Simulation summary

cubic Hf₃Bi (Pm3̄n) was studied in r²SCAN+rVV10, where its N(E) within ~0.2 eV of EF equals 1.153 states/eV per atom.
Within hybrid DFT (HSE06), the (010) surface of orthorhombic TaWMo₂ (Imm2) (t_film = 6.7 Å) is found to have a N(E) within ~0.2 eV of EF of 0.787 states/eV per atom.